{"compound": "ScCu8Zn4", "space_group": "I4/mmm", "method": "r²SCAN", "cell volume (Z = 2) [Å³]": 341.1, "volume per atom [Å³]": 13.12}
{"compound": "ZnAu2Zr", "space_group": "Fm-3m", "method": "r²SCAN", "cell volume [Å³]": 284.5, "number of formula units Z": 4}
{"compound": "NbRuSi", "space_group": "P-62m", "method": "GGA-PBEsol", "volume of the unit cell [Å³]": 130.5, "number of formula units Z": 3, "volume per atom [Å³]": 14.50}
{"compound": "GeSi2", "space_group": "P2_1/m", "method": "SevenNet-0 (machine-learned potential)", "unit cell volume [Å³]": 256.4, "number of formula units Z": 4}
{"compound": "AlB5N3P3", "space_group": "P3m1", "method": "DFT-LDA", "volume of the conventional unit cell [Å³]": 111.9, "number of atoms in the cell": 12, "volume per atom [Å³]": 9.323}
{"compound": "Ca8CrNb7O24(O2)4", "space_group": "P1", "method": "r²SCAN", "unit cell volume (Z = 1) [Å³]": 667.2}
{"compound": "SnNpCl6", "space_group": "R-3", "method": "r2SCAN+rVV10", "cell volume (hexagonal axes, 24 atoms) [Å³]": 694.1}
{"compound": "Ti2NdLiO6", "space_group": "R3", "method": "r²SCAN", "unit cell volume (hexagonal axes, 30 atoms) [Å³]": 335.7}
{"compound": "Sn3MgO4", "space_group": "P4mm", "method": "vdW-DF-cx", "unit cell volume (Z = 1) [Å³]": 139.8}
{"compound": "Sn2Nb2C", "space_group": "R-3m", "method": "r2SCAN+rVV10", "unit cell volume (hexagonal axes) [Å³]": 260.9, "number of atoms in the cell": 15}
{"compound": "Sn2Ge2Pb3", "space_group": "R3m", "method": "GGA-PBEsol", "conventional cell volume (hexagonal axes) [Å³]": 1418, "number of atoms in the cell": 42}
{"compound": "NbRu3", "space_group": "P63/mmc", "method": "r²SCAN", "cell volume V (8 atoms) [Å³]": 116.2}
{"compound": "CrFeO3", "space_group": "R3c", "method": "PBE+U", "volume of the conventional unit cell (hexagonal axes, 30 atoms) [Å³]": 306.9}
{"compound": "Cu2MoTe5", "space_group": "P1", "method": "r2SCAN+rVV10", "cell volume V [Å³]": 2154, "number of formula units Z": 10, "volume per atom [Å³]": 26.93}
{"compound": "In3Zn3Sc2", "space_group": "Pmmm", "method": "r²SCAN", "volume of the unit cell [Å³]": 154.4, "number of atoms in the cell": 8, "volume per atom [Å³]": 19.30}
{"compound": "Sc2Cu4Ga3Al", "space_group": "P-4m2", "method": "r²SCAN", "unit cell volume [Å³]": 156.6, "number of formula units Z": 1, "volume per atom [Å³]": 15.66}
{"compound": "Ta2SrCaO6", "space_group": "P4/mmm", "method": "r²SCAN", "conventional cell volume [Å³]": 129.1, "number of formula units Z": 1, "volume per atom [Å³]": 12.91}
{"compound": "Sr3Cs2Br8", "space_group": "C2/m", "method": "r2SCAN+rVV10", "cell volume V (26 atoms) [Å³]": 1151, "volume per atom [Å³]": 44.26}
{"compound": "GeSb2Te4", "space_group": "R3m", "method": "rev-vdW-DF2", "unit-cell volume (hexagonal axes, Z = 3) [Å³]": 679.2, "volume per atom [Å³]": 32.34}
{"compound": "EuPb3", "space_group": "Pm-3m", "method": "GGA-PBEsol", "remark": "not the ground state", "unit-cell volume (Z = 1) [Å³]": 114.1}
{"compound": "ScMnMg3N4", "space_group": "P2_1/m", "method": "r²SCAN", "volume of the conventional unit cell [Å³]": 214.2, "number of atoms in the cell": 18}
{"compound": "CuAl2-type NiTa2", "space_group": "I4/mcm", "method": "r2SCAN+rVV10", "cell volume (Z = 4) [Å³]": 183.8, "volume per atom [Å³]": 15.32}
{"compound": "GdZnPO", "space_group": "R-3m", "method": "r2SCAN+rVV10", "volume of the unit cell (hexagonal axes, Z = 6) [Å³]": 399.6, "volume per atom [Å³]": 16.65}
{"compound": "CdCuCsS2", "space_group": "Cmme", "method": "r²SCAN", "conventional cell volume [Å³]": 546.2, "number of formula units Z": 4}